{"compound": "rhombohedral LiAsTe2", "space_group": "R-3m", "method": "r²SCAN+rVV10", "magnetic moment [Bohr magnetons per atom]": 0.00}
{"compound": "Mg2Pt3CuBi3", "space_group": "P3m1", "method": "r²SCAN+rVV10, from the optical spectrum", "Drude plasma energy ħω_p [eV]": 5.23}